First-principles data

cesium zinc neptunium telluride (CsZnNpTe3) (Cmcm) / r2SCAN+rVV10 / E_above_hull 0.0 meV per atom / crystal binding energy relative to isolated atoms 3.64 eV/atom / density 6.13 g/cm3 / SOC-corrected formation energy -1.082 eV/atom
rubidium potassium zinc antimonide (RbK3ZnSb2) (P6_3/mmc) / r2SCAN+rVV10 / E_above_hull 1 meV per atom / crystal binding energy relative to isolated atoms 2.11 eV/atom / density 3.10 g/cm3 / SOC-corrected formation energy -0.554 eV/atom
K3Ho(PO4)2 (P21/m) / DFT (r2SCAN) (remark: 4f levels left out) / E_above_hull 0.0 meV per atom / density 4.07 g/cm3
intermetallic Rh2MnGa (Fm-3m) / DFT (r2SCAN) / E_above_hull 0.0 meV per atom / density 10.04 g/cm3
cesium sulfide (Cs2S5) (P2_12_12_1) / r2SCAN+rVV10 / E_above_hull 0.0 meV per atom / crystal binding energy relative to isolated atoms 3.20 eV/atom / density 3.24 g/cm3; vs measured: density = 3.19 g/cm³
BaWO3(SeO3) (P2_1/c) / DFT (r2SCAN) / E_above_hull 0.0 meV per atom / crystal binding energy relative to isolated atoms 5.47 eV/atom / density 6.14 g/cm3 / SOC-corrected formation energy -2.171 eV/atom
sodium bismuth chromium fluoride (Na2BiCrF8) (Cmmm) / r2SCAN+U / E_above_hull 72 meV per atom / density 4.44 g/cm3 / SOC-corrected formation energy -2.809 eV/atom
Nb3PoAt7 (P3m1) / r2SCAN+rVV10 / E_above_hull 0.0 meV per atom / density 8.46 g/cm3 / SOC-corrected formation energy -0.265 eV/atom / DOS at the Fermi level (SOC included) 0.08 per eV per atom
BaSrMgAsP (Cmc2_1) / r2SCAN+rVV10 / E_above_hull 0.0 meV per atom / crystal binding energy relative to isolated atoms 3.79 eV/atom / density 4.03 g/cm3
cesium lead cerium chloride (CsPb2CeCl8) (P2/m) / r2SCAN+U / E_above_hull 81 meV per atom / density 3.83 g/cm3
SrWON2 (P1) / DFT (r2SCAN) / E_above_hull 0.0 meV per atom / crystal binding energy relative to isolated atoms 6.04 eV/atom / density 8.13 g/cm3 / SOC-corrected formation energy -1.592 eV/atom
holmium rhenium oxide (Ho5Re2O12) (C2/m) / DFT (r2SCAN) (remark: 4f levels left out) / E_above_hull 0.0 meV per atom / density 9.44 g/cm3 / net moment of the non-4f electrons 1 μB per formula unit / SOC-corrected formation energy -3.212 eV/atom
K2Pt(IO3)6 (R-3) / DFT (r2SCAN) / E_above_hull 0.0 meV per atom / crystal binding energy relative to isolated atoms 3.04 eV/atom / density 5.28 g/cm3 / SOC-corrected formation energy -0.586 eV/atom
yttrium titanium niobium oxide (Y4Ti2Nb2O15) (Imm2) / DFT (r2SCAN) / E_above_hull 66 meV per atom / crystal binding energy relative to isolated atoms 7.02 eV/atom / density 5.48 g/cm3
barium scandium oxide (BaSc2O4) (Fd-3m) / DFT (r2SCAN) / E_above_hull 116 meV per atom / crystal binding energy relative to isolated atoms 6.55 eV/atom / density 4.59 g/cm3
Cs5SbS4Br2 (Amm2) / r2SCAN+rVV10 / E_above_hull 74 meV per atom / crystal binding energy relative to isolated atoms 3.20 eV/atom / density 3.55 g/cm3 / SOC-corrected formation energy -1.367 eV/atom